Calculated properties

Compound	Space group	Method	Remark	Result
Sc2 Se1	P6_3/mmc	PET-OMat-S (machine-learned potential)	-	unit cell volume 136.8 Å³; number of atoms in the cell 6; volume per atom 22.80 Å³
HfMnAuRh	F-43m	SOGGA11	-	unit cell volume (Z = 4) 275.6 Å³; volume per atom 17.23 Å³
CdCN2	C2/m	PBEsol	-	unit cell volume 104.9 Å³; number of formula units Z 2
Mg1 Mo2 Se7	P2_1	r2SCAN+rVV10	-	unit cell volume 1803 Å³; number of formula units Z 8; volume per atom 22.54 Å³
Hg1 Si1 Te1	Pmn2_1	SCAN+rVV10	-	unit cell volume 155.7 Å³; number of formula units Z 2
Sm2Mn3Sb4S12	C2/m	rVV10	-	unit cell volume 943.3 Å³; number of formula units Z 2; volume per atom 22.46 Å³
HfZrN2	P-6m2	PBEsol	-	unit cell volume 46.61 Å³; number of formula units Z 1
ZrSe2	P42/nmc	GFN1-xTB (tight binding)	-	unit cell volume 142.9 Å³; number of formula units Z 2
RuCoNi2Al6	P3m1	SevenNet-0 (machine-learned potential)	-	unit cell volume 142.0 Å³; number of formula units Z 1
Ca1 Se3 Sn2	P-3m1	PBEsol	-	unit cell volume (6 atoms) 158.8 Å³; volume per atom 26.47 Å³
S5 Sn6	C2/m	revTPSS	-	unit cell volume 523.7 Å³; number of formula units Z 2
ZnGa	P4/mmm	r²SCAN	-	unit cell volume 31.72 Å³; number of formula units Z 1; volume per atom 15.86 Å³
Ba1 Ca1 Te2	P6_3/mmc	r²SCAN	-	unit cell volume 302.7 Å³; number of atoms in the cell 8
3C-SiC	-	MEAM (force field)	-	unit cell volume 82.85 Å³; number of atoms in the cell 8; volume per atom 10.36 Å³
C2 La1 Mn1	P4_1	PBEsol	-	unit cell volume 220.3 Å³; number of formula units Z 4; volume per atom 13.77 Å³
Ca1 Pd1 Sr1	Pnma	r²SCAN	-	unit cell volume 357.5 Å³; number of atoms in the cell 12
Zn6SSe3Te2	P3m1	PW91	-	unit cell volume (Z = 1) 298.7 Å³; volume per atom 24.89 Å³
MgCdCu2O4	R3m	PBEsol	doubtful	unit cell volume (hexagonal axes) 297.4 Å³; number of formula units Z 3
Hg2 Mg1 Se3	Cm	r2SCAN+rVV10+SOC	-	unit cell volume (24 atoms) 666.4 Å³; volume per atom 27.77 Å³
CoCd	P-6m2	MACE-MPA-0 (machine-learned potential)	-	unit cell volume 31.52 Å³; number of atoms in the cell 2
Pb7GdTh8SeCl47	P1	r2SCAN+rVV10	-	unit cell volume (64 atoms) 1796 Å³
Se2 Si1	I4_1/acd	r²SCAN	-	unit cell volume 2681 Å³; number of formula units Z 32
In2Al2P3As	Pmm2	PET-OMat-S (machine-learned potential)	-	unit cell volume (8 atoms) 192.8 Å³
Cu2 F6 Fe1	P2_1/c	r2SCAN+U	-	unit cell volume (36 atoms) 416.5 Å³
HfTiInC	P-3m1	r²SCAN	-	unit cell volume (8 atoms) 130.8 Å³
Ca1 O2	I4_1/amd	LDA	-	unit cell volume (12 atoms) 192.3 Å³; volume per atom 16.02 Å³
Ag2 Cl6 Ti1	R-3	rev-vdW-DF2	-	unit cell volume (hexagonal axes) 610.3 Å³; number of atoms in the cell 27; volume per atom 22.60 Å³
Al4 S1 Se1 Te2	Pm	PBE+D3(BJ)	-	unit cell volume 213.8 Å³; number of formula units Z 1; volume per atom 26.72 Å³
Ca2 F1 Ni1 O3	P4/nmm	PBEsol	-	unit cell volume (Z = 2) 163.5 Å³; volume per atom 11.68 Å³
cuprostibite (Cu2Sb)	-	r2SCAN+D3	-	unit cell volume (Z = 2) 94.38 Å³
Ga1 Li1 S2	I-42d	HSE06	-	unit cell volume (Z = 4) 319.3 Å³
Pb2SSe	C2/m	revPBE	-	unit cell volume 473.3 Å³; number of formula units Z 4